PET-OMAD-S (machine-learned potential) gives WMo (Cmmm) a volume of the conventional unit cell of 62.12 Å³ and a number of atoms in the cell of 4. DFT-LDA predicts that MgZn2O3 (Cm) has a volume of the conventional unit cell (Z = 4) of 274.9 Å³. PET-MAD-S 1.6 (machine-learned potential) predicts that Ir8Ni3 (C2/m) has a volume of the conventional unit cell of 293.0 Å³ and a number of formula units Z of 2. MACE-MPA-0 (machine-learned potential) gives AgCuO (Cmme) (remark: doubtful: it relaxed to a cell whose proportions differ from the given one's by over 8%) a volume of the conventional unit cell (12 atoms) of 189.2 Å³. DFT (r2SCAN) gives WRh3Ga2 (P4/mmm) a volume of the conventional unit cell (Z = 1) of 83.10 Å³. DFT (PBE) predicts that FeB-type MnB (Pnma) has a volume of the conventional unit cell (Z = 4) of 66.64 Å³ and a volume per atom of 8.330 Å³. vdW-DF2 gives CsKRb2Mg4Sb4 (I4mm) a volume of the conventional unit cell of 876.8 Å³, a number of formula units Z of 2 and a volume per atom of 36.53 Å³. PET-MAD-S 1.6 (machine-learned potential) gives Ti2TaCu6 (P6/mmm) a volume of the conventional unit cell (Z = 1) of 119.5 Å³. DFT (r2SCAN) predicts that Sr5Rh2Bi (I4/mcm) has a volume of the conventional unit cell of 1040 Å³, a number of formula units Z of 4 and a volume per atom of 32.51 Å³. r2SCANh gives pyromorphite (lead chloride phosphate) a volume of the conventional unit cell (Z = 2) of 636.3 Å³. DFT-LDA gives V4N2PAs (P-6m2) a volume of the conventional unit cell (Z = 1) of 86.51 Å³ and a volume per atom of 10.81 Å³. r2SCAN+rVV10 predicts that KLuO2 (R-3m) has a volume of the conventional unit cell (hexagonal axes, Z = 3) of 181.1 Å³ and a volume per atom of 15.09 Å³. DFT (r2SCAN) predicts that CsZn2(BO3)F2 (R32) has a volume of the conventional unit cell (hexagonal axes) of 473.0 Å³ and a number of atoms in the cell of 27. r2SCAN+D3(BJ) gives ScAs3Se4Te2 (Cm) a volume of the conventional unit cell (Z = 2) of 522.3 Å³. DFT (PBEsol) predicts that Pb2SnTiO6 (lead tin titanium oxide) (R3m) has a volume of the conventional unit cell (hexagonal axes, 30 atoms) of 388.8 Å³ and a volume per atom of 12.96 Å³. DFT (PBEsol) predicts that SrSn4Se4S (Immm) has a volume of the conventional unit cell (Z = 2) of 531.1 Å³ and a volume per atom of 26.55 Å³.